First-principles data

BaGeO2(SO4) [Cmcm, No. 63]
functional: DFT (r2SCAN)
cell volume V (36 atoms): 499.3 Å³

Th4O4Se3S [I4mm, No. 107]
functional: DFT (r2SCAN)
volume of the unit cell (Z = 2): 453.5 Å³
volume per atom: 18.90 Å³

SrSc2HfO6 [P-3m1, No. 164]
functional: PET-OMat-S (machine-learned potential)
volume of the conventional unit cell: 138.2 Å³
number of formula units Z: 1

Li2TaNbO6 [C2, No. 5]
functional: DFT-PBE
unit cell volume (20 atoms): 250.8 Å³

RbLi2F3 [Immm, No. 71]
functional: DFT-PBEsol
volume of the unit cell: 145.8 Å³
number of formula units Z: 2

GaSb [P4_2/mnm, No. 136]
functional: CHGNet 0.3.0 (machine-learned potential)
remark: doubtful: it relaxed to a cell whose proportions differ from the given one's by over 8%
conventional cell volume (8 atoms): 246.8 Å³
volume per atom: 30.85 Å³

alpha-SnO [P4/nmm]
functional: PBE+D3
volume of the conventional unit cell: 74.24 Å³
number of atoms in the cell: 4

HfZr2Rh2NiAl3 [Amm2, No. 38]
functional: r2SCAN+rVV10
volume of the unit cell: 296.6 Å³
number of formula units Z: 2

MnFe2Al3 [P4/mmm, No. 123]
functional: DFT-PBEsol
unit cell volume (Z = 1): 71.10 Å³
volume per atom: 11.85 Å³

BaTeO3 [P21/m]
functional: DFT (r2SCAN)
unit-cell volume: 186.9 Å³
number of formula units Z: 2

AlNF [C2/m]
functional: rVV10
remark: doubtful
cell volume V (12 atoms): 260.0 Å³

In3GaN2As2 [Cm]
functional: SevenNet-0 (machine-learned potential)
unit cell volume: 332.3 Å³
number of formula units Z: 2

NaCl-type SrO
functional: DFT (LDA)
volume of the conventional unit cell: 130.0 Å³
number of formula units Z: 4

K2AcLaO4 [P2/m, No. 10]
functional: DFT-PBEsol
unit cell volume: 151.7 Å³
number of formula units Z: 1

AlGa3P4S12Se4 [P1, No. 1]
functional: DFT (r2SCAN)
conventional cell volume: 570.1 Å³
number of formula units Z: 1

Ga2GeTe [Pmn2_1, No. 31]
functional: DFT (r2SCAN)
unit cell volume: 213.5 Å³
number of formula units Z: 2